Computed values

Task: estimate the HSE result for Mg3Cd4S2Se5 [#160].
Answer: unit cell volume (hexagonal axes, Z = 3) 885.0 Å³

Task: estimate the r²SCAN result for NiCo6Ta [#123].
Answer: unit cell volume 91.12 Å³ and number of atoms in the cell 8

Task: estimate the GGA-PBE result for FeCr2AuO4 [#12].
Answer: unit cell volume 187.4 Å³ and number of atoms in the cell 16

Q: What does GGA-PBEsol give for PbSiGe2 [#156]?
A: The unit cell volume (8 atoms) is 207.8 Å³.

Task: estimate the r²SCAN result for TiAg3F7 [#8].
Answer: unit cell volume (22 atoms) 297.5 Å³

Task: estimate the r²SCAN result for alpha-WB [I41/amd].
Answer: unit cell volume 165.9 Å³ and number of formula units Z 8

Task: estimate the GGA-PBEsol result for WBaO3 [#221].
Answer: unit cell volume 65.38 Å³, number of atoms in the cell 5 and volume per atom 13.08 Å³

Task: estimate the r²SCAN result for zinc(II) sulfate (ZnSO4) [#82].
Answer: unit cell volume (12 atoms) 179.4 Å³

Q: What does HISS+SOC give for HgNaKF6 [#149]?
A: The unit cell volume (9 atoms) is 162.7 Å³ and the volume per atom is 18.07 Å³.

Q: What does r2SCAN+rVV10 give for C10H8Cl2N2OPb [#5]?
A: The unit cell volume is 1173 Å³ and the number of formula units Z is 4.

Task: estimate the MACE-MPA-0 (machine-learned potential) result for NbW2TiO8 [#44] (remark: doubtful: it relaxed to a cell whose proportions differ from the given one's by over 8%).
Answer: unit cell volume 288.3 Å³ and number of formula units Z 2

Q: What does r²SCAN give for RbGdHf2O6 [Cmc21]?
A: The unit cell volume (40 atoms) is 550.4 Å³ and the volume per atom is 13.76 Å³.

Task: estimate the GGA-PBE result for Nb3ZrC4 [#166].
Answer: unit cell volume (hexagonal axes, 24 atoms) 279.9 Å³

Q: What does MACE-MPA-0 (machine-learned potential) give for rock-salt lutetium monosulfide [#225]?
A: The unit cell volume is 157.8 Å³ and the number of formula units Z is 4.

Q: What does Stillinger-Weber (force field) give for ordered Cd0.2Hg0.8S [#82]?
A: The unit cell volume is 501.4 Å³ and the number of atoms in the cell is 20.

Task: estimate the GGA-PBEsol result for CdLi2GeTe4 [#121].
Answer: unit cell volume 483.2 Å³ and number of formula units Z 2

Q: What does r²SCAN give for BaTeF6 [#8]?
A: The unit cell volume (16 atoms) is 250.2 Å³ and the volume per atom is 15.64 Å³.

Task: estimate the r²SCAN result for Rh2TiSn [I4/mmm].
Answer: unit cell volume (Z = 2) 124.1 Å³ and volume per atom 15.51 Å³

Q: What does GGA-PBEsol give for Bi2Ba2O2S3 [#12]?
A: The unit cell volume is 431.6 Å³, the number of atoms in the cell is 18 and the volume per atom is 23.98 Å³.

Task: estimate the MACE-MPA-0 (machine-learned potential) result for Rh2Mo [#71].
Answer: unit cell volume 87.74 Å³, number of formula units Z 2 and volume per atom 14.62 Å³

Task: estimate the r2SCAN+rVV10 result for InGa2N2Sb [P3m1].
Answer: unit cell volume 102.1 Å³, number of atoms in the cell 6 and volume per atom 17.02 Å³

Task: estimate the MS2 result for SrKAs [#216].
Answer: unit cell volume 432.5 Å³ and number of atoms in the cell 12

Q: What does r²SCAN give for Sn4AuCs3 [#59]?
A: The unit cell volume is 701.8 Å³, the number of formula units Z is 2 and the volume per atom is 43.86 Å³.

Task: estimate the r²SCAN result for Rh2GaAl [P4/mmm].
Answer: unit cell volume 53.40 Å³ and number of formula units Z 1

Q: What does PET-OMat-S (machine-learned potential) give for MoCo2Nb [#99]?
A: The unit cell volume is 55.49 Å³ and the number of atoms in the cell is 4.

Q: What does PET-OMat-S (machine-learned potential) give for Li4NCl [#166]?
A: The unit cell volume (hexagonal axes) is 228.3 Å³ and the number of atoms in the cell is 18.

Task: estimate the r2SCAN+rVV10 result for NpHgPbBr6 [#163].
Answer: unit cell volume (18 atoms) 702.5 Å³

Q: What does GGA-PBEsol give for TiTaHfSi6 [#3]?
A: The unit cell volume is 131.5 Å³ and the number of formula units Z is 1.

Task: estimate the GGA-PBEsol result for SnCd3S4 [#121].
Answer: unit cell volume 425.7 Å³ and number of atoms in the cell 16

Q: What does GGA-PBEsol give for chernovite-(Y) (yttrium orthoarsenate)?
A: The unit cell volume is 316.2 Å³ and the number of formula units Z is 4.

Task: estimate the optB88-vdW result for MnSiO3 [P21/c].
Answer: unit cell volume 468.8 Å³ and number of formula units Z 8

Task: estimate the r²SCAN result for ZnLa4O4TeSe2 [#119].
Answer: unit cell volume (24 atoms) 515.8 Å³